Ag4PoSe in Amm2
functional: DFT (r2SCAN)
DOS at EF with SOC: 0.03 per eV per atom

V2AlC(0001) [P63/mmc] deposited on Sb(0001) [R-3m]
functional: r2SCAN+rVV10
interfacial work of separation: 2.05 J/m2
minimum atom–atom distance between film and substrate: 2.54 angstrom
contact potential difference (CPD): 0.64 eV

Li(100) [Im-3m] deposited on Mo(100) [Im-3m]
functional: r2SCAN+rVV10
interfacial work of separation: 2.06 J/m2
minimum atom–atom distance between film and substrate: 2.73 angstrom
contact potential difference (CPD): -0.840 eV

sodium ditellurite in C2/c, C_O defect, site 8f at 0.15 0.5 0.25
functional: r2SCAN with HSE06 band edges
remark: further charges may be stable
no-phonon line energy for hole trapping by the defect in charge state -2: 2.41 eV
reorganization energy for hole capture by the q = -2 defect: 1.44 eV
photoluminescence peak energy for radiative recombination of a valence-band hole with the defect in charge state -2: 0.97 eV
emission FWHM at room temperature for hole capture in charge state -2: 0.67 eV

Ta2V3Ge in R-3m
functional: DFT (r2SCAN)
distance between nearest vanadium atoms: 2.48 angstrom
first-neighbor distance r(V–Ge): 2.55 angstrom
first-neighbor distance r(Ta–Ge): 2.91 angstrom

LaNiAl in C2/m
functional: AM05
density of states within about 0.2 eV of the Fermi energy: 0.517 states/eV per atom

ordered PbSe0.5Te0.5 in Fd-3m
functional: DFT (r2SCAN)
ΔHf: -0.6 eV per atom

Ca2P2Sr in P-3m1, Sr_Ca defect, in the growth that favours it most
functional: r2SCAN+rVV10 with HSE06 band edges
defect formation energy at the valence band maximum (q = 0): 0.14 eV

Ga2GeLaPd in Imm2
functional: DFT (r2SCAN)
crystal density: 7.76 g/cc

AlNbMoO7 in P213
functional: HSE06+D3
mean atomic volume: 17 A^3/atom

ClCsI2Pb in P4/mmm
functional: r2SCAN+rVV10
principal component of the electric field gradient at the iodine site: 29.2 ×10²¹ V/m²
electric field gradient asymmetry η at the iodine nucleus: 0.12
I NQCC (absolute value): 485 MHz
frequency of the uppermost I NQR line: 145 MHz
principal component of the electric field gradient at the chlorine site: 9.58 ×10²¹ V/m²
electric field gradient asymmetry η at the chlorine nucleus: 0.00

Cl6Rb2Rh in Fm-3m
functional: r2SCAN+rVV10
Rh magnetic moment: 0.55 μ_B
Cl magnetic moment: 0.05 μ_B

CaCu5-type Fe5Y
functional: DFT (r2SCAN)
relative change in magnetic moment per unit volumetric strain, (dM/M)/(dV/V): 0.68
hydrostatic bulk modulus: 118 GPa

AsCaMg2Sb in P3m1
functional: DFT (r2SCAN)
crystal density: 3.664 g/cc
average nearest-neighbor distance: 2.808 angstrom
unit cell dimension a: 4.505 angstrom
unit-cell edge length c: 7.357 angstrom
average distance from the Sb site to its 4 nearest neighbors: 2.822 angstrom

Si4Y2Zr3 in P21/c
functional: DFT (r2SCAN)
ρ(300 K): 78 μΩ·cm

K4Er3ScO8 in R-3m
functional: DFT (r2SCAN)
electron density-of-states effective mass: 1.1 mₑ
effective conduction band density of states (300 K): 2.7e+19 cm^-3
energy separation between the two lowest conduction bands: 0.03 eV
effective mass (holes): 1.9 mₑ
density of states effective mass of holes: 3.8 mₑ
effective DOS Nv (T = 300 K): 1.9e+20 cm^-3

BrI2Rh in C2/m
functional: r2SCAN+rVV10
electron effective mass at 3° from [101]: 0.59 mₑ
me*[010]: 1.1 mₑ
electron effective mass at 3° from [10−1]: 3.0 mₑ

AgF4Zn in P21/c
functional: DFT (r2SCAN)
phonon cut-off frequency ν_max: 534 cm^-1
highest Γ-point LO phonon wavenumber: 534 cm^-1
average phonon frequency: 232 cm^-1
Debye temperature ΘD based on the mean phonon frequency ⟨ω⟩: 445 K
largest phonon band gap: 53 cm^-1
vibrational energy at 0 K: 43.1 meV/atom

Ag3Ga2Sn2 in P-1
functional: DFT (r2SCAN)
reflectivity (450 nm): 71 %
reflectivity (550 nm): 71 %
reflectivity (633 nm): 74 %
reflectivity (650 nm): 75 %

stibnite antimony(III) sulfide, mobile electrons
functional: r2SCAN with spin–orbit coupling
thermoelectric power at 600 K and a carrier density of 1e+18 cm⁻³: -607 μV K⁻¹
thermoelectric power at 600 K and a carrier density of 1e+19 cm⁻³: -409 μV K⁻¹
thermoelectric power at 600 K and a carrier density of 1e+20 cm⁻³: -213 μV K⁻¹
thermoelectric power at 600 K and a carrier density of 1e+21 cm⁻³: -49 μV K⁻¹

AlB8Ta3 in P6/mmm
functional: Eliashberg theory (on r2SCAN's linear response, with PBEsol's spin-orbit correction)
coherence length ξ of the defect-free superconductor from r2SCAN, with any correction for spin-orbit interaction: 130 nm
electron–phonon coupling constant times mean square phonon energy (r2SCAN, including any spin–orbit correction): 1219 meV²
ω_log (r2SCAN, with any SOC correction): 25.6 meV

Ag2Cl2HgSe in Cmc21
functional: r2SCAN+rVV10 shifted to the HSE06 gap
long-wavelength refractive index: 2.30
optical dielectric constant: 5.29
n at 589 nm: 2.44
birefringence in the long-wavelength limit: 0.101
birefringence value (Δn) at λ = 589 nm: 0.125
threshold energy for direct absorption of 1 per micrometer: 2.67 eV

Mg3SeTe5Zn3 in Cm
functional: r2SCAN+rVV10
min. optical phonon freq. at Γ (imag. as negative): 47.45 cm^-1

(11-20) AgCrTe2 surface in R-3m, 5.9 Å film
functional: DFT (LDA)
WF: 5.1 eV